First-principles data

Task: estimate the HSE06 result for the Si_Sb defect (site 3 of 4) in a sheet of SSb6Se4Te4 (5.56% Si substitution) (remark: doubtful).
Answer: conduction band minimum below the vacuum level 4.72 eV

Q: What does r2SCAN+rVV10 give for Co2TaTe2 (Pnma, orthorhombic)?
A: The crystal density is 9.41 g/cm3, the energy relative to competing phases is 58 meV atom⁻¹, the cohesive energy per atom is 4.92 eV atom⁻¹ and the electronic density of states at the Fermi level N(EF) is 0.42 per eV per atom.

Task: estimate the r2SCAN result for calcite-type BO3Sc (under an applied pressure of 3 GPa).
Answer: electron band mass 1.44 m₀

Q: What does PBEsol give for Cu (Fm-3m)?
A: The electron-phonon mass enhancement parameter λ is 0.118 and the conduction-electron mean free path at room temperature is 40.34 nm.
Experiment gives Cu (Fm-3m) an electron–phonon coupling constant of 0.13 (average over Fermi surface).

Q: What does r2SCAN give for BaGeIn (P6_3/mmc, hexagonal)?
A: The V/N is 31.6 Å³/atom.

Q: What does r2SCAN+rVV10 give for AgCl6KMg2 (Pmc2_1, orthorhombic)?
A: The calculated bandgap is 4.08 eV.

Q: What does HSE06 give for Br3SnTl (R3, rhombohedral)?
A: The calculated Eg^dir is 2.51 eV.

Q: What does SevenNet-0 (machine-learned potential) give for Fe4MnW (P6_3mc, hexagonal)?
A: The elastic stiffness c44 is 57.49 GPa, the Hill-averaged Poisson ratio is 0.332, the aggregate compressional wave velocity VP is 5.158 km s⁻¹, the transverse sound velocity vt of the polycrystalline aggregate is 2.589 km s⁻¹ and the elastic Debye temperature θD is 379.1 K.

Task: estimate the r2SCAN result for In (I4/mmm, tetragonal) (biaxially strained by +1.5% in the (110) plane, cell otherwise fixed).
Answer: resistivity ρ at 300 K 12.6 μΩ-cm
When unstrained In (I4/mmm) is measured, the resistivity is 8.2 μΩ cm (273 K).

Task: estimate the r2SCAN result for AcBiO2Se (Cm, monoclinic).
Answer: net magnetization 0.00 Bohr magnetons per atom

Task: estimate the PBEsol result for B2 AgMg (Pm-3m, cubic) (under an applied pressure of 10 GPa).
Answer: resistivity ρ at 300 K 2.8 μΩ-cm
Measurements on AgMg (Pm-3m) at ambient pressure find a resistivity of 4.873 μΩ cm.

Task: estimate the r2SCAN result for AuBiNa2 (Cmcm, orthorhombic).
Answer: calculated bandgap 0.57 eV

Q: What does r2SCAN give for double perovskite GeLa2MgO6?
A: The high-frequency dielectric constant ε∞ is 4.38, the wavenumber of the lowest optical phonon at the Γ point is 43 cm⁻¹, the highest Γ-point phonon frequency including LO–TO splitting is 725 cm⁻¹, the lowest polar transverse optical phonon frequency ωTO is 129 cm⁻¹ and the birefringence Δn at zero frequency is 1.07.

Task: estimate the PBEsol result for cubic Laves phase LaMg2.
Answer: electron-phonon mass enhancement parameter λ 0.705 and conduction-electron mean free path at room temperature 2.731 nm

Task: estimate the r2SCAN result for KO10Pb2Ta3 (P1, triclinic).
Answer: enthalpy of formation -2.60 eV atom⁻¹

Task: estimate the r2SCAN+U result for CaFe7O12 (Immm).
Answer: enthalpy of formation -1.71 eV atom⁻¹